[r2SCAN] orthorhombic La3Pt4Si4 in Immm, No. 71: imaginary part of the interband dielectric function at 0.5 eV = 68, imaginary part of the interband dielectric function at 0.75 eV = 40, imaginary part of the interband dielectric function at 1 eV = 24, imaginary part of the interband dielectric function at 1.25 eV = 20, imaginary part of the interband dielectric function at 1.5 eV = 15, imaginary part of the interband dielectric function at 2 eV = 10
[r2SCAN] orthorhombic Be3Rb2S4 in Ibam, No. 72: electron effective mass along [010] = 0.45 m₀, effective electron mass in the a direction = 0.45 m₀, electron effective mass along the c axis = 0.58 m₀